Computed values

According to DFT (PBEsol), xenotime-type LuPO4 has a cell volume V of 274.8 Å³ and a number of atoms in the cell of 24.
According to SOGGA, TiTa2Mo3 (Cmm2) has a volume of the unit cell (12 atoms) of 193.0 Å³.
At the PET-OMAD-S (machine-learned potential) level, M'-LuTaO4 shows a unit cell volume (12 atoms) of 149.6 Å³ and a volume per atom of 12.46 Å³.
At the DFT (PBEsol) level, MgCuO2 (P4/mmm, #123) shows a unit cell volume (4 atoms) of 39.85 Å³ and a volume per atom of 9.962 Å³.
At the PET-OMat-S+D3(BJ) (machine-learned potential) level, HfZr2S4Se2 (Cm, #8) shows a volume of the conventional unit cell of 407.9 Å³ and a number of atoms in the cell of 18.
According to DFT (PBEsol), Ba2CoN (I4/mcm) has a cell volume V (Z = 4) of 425.4 Å³.
At the rVV10 level, C4H4I2HgN2 (C2/c, #15) shows a volume of the unit cell of 869.6 Å³ and a number of formula units Z of 4.
According to DFT (LDA), cristobalite-type GeO2 (P41212, #92) has a volume of the conventional unit cell of 164.5 Å³ and a number of formula units Z of 4.
According to DFT (PBEsol), Al3PAsSb (P3m1, #156) has a cell volume (Z = 1) of 143.8 Å³ and a volume per atom of 23.97 Å³.
At the DFT (r2SCAN) level, Cu2ZnGeTe2S2 (Fmm2, #42) shows a conventional cell volume (32 atoms) of 724.5 Å³.
According to DFT (r2SCAN), Zn8SeTe7 (R3m, #160) has a unit-cell volume (hexagonal axes, 48 atoms) of 1335 Å³.
At the DFT (r2SCAN) level, NaAlW2O8 (P-3m1, #164) shows a volume of the conventional unit cell of 167.4 Å³ and a number of atoms in the cell of 12.
At the DFT (PBEsol) level, WMo (Cmmm) shows a cell volume V of 62.05 Å³ and a number of formula units Z of 2.
According to MS-B86bl, TiNi2Si2 (Fmmm, #69) has a volume of the conventional unit cell (Z = 4) of 255.7 Å³.
According to DFT (r2SCAN), Lu3O4 (P21/c) has a unit cell volume of 846.2 Å³ and a number of atoms in the cell of 56.
According to MACE-MPA-0 (machine-learned potential), Sc4Si2N (I4/mmm, #139) has a unit-cell volume of 246.5 Å³ and a number of atoms in the cell of 14.
At the hybrid DFT (HSE06) level, Cu2CdIn2Se5 (C2221, #20) shows a unit-cell volume of 1027 Å³ and a number of formula units Z of 4.
According to PET-MAD-S 1.6 (machine-learned potential), PbSn4S2Te3 (I4mm, #107) has a volume of the unit cell (Z = 2) of 612.7 Å³ and a volume per atom of 30.64 Å³.
At the BLYP level, hexagonal delafossite YCuO2 shows a unit cell volume (8 atoms) of 129.2 Å³ and a volume per atom of 16.15 Å³.
According to DFT (r2SCAN), cubic perovskite TlMnCl3 has a conventional cell volume (5 atoms) of 124.9 Å³.
According to DFT (r2SCAN), NaAg2AlF6 (Fm-3m) has a volume of the unit cell of 492.0 Å³ and a number of formula units Z of 4.
According to DFT (r2SCAN), Ti2PdAl8 (P4/mmm, #123) has a unit cell volume of 175.7 Å³ and a number of formula units Z of 1.
At the AM05 level, CdCu (P4/mmm, #123) shows a cell volume V of 30.88 Å³ and a number of atoms in the cell of 2.
At the DFT (r2SCAN) level, PbLa2Te4 (I-42d, #122) shows a unit-cell volume (28 atoms) of 935.2 Å³.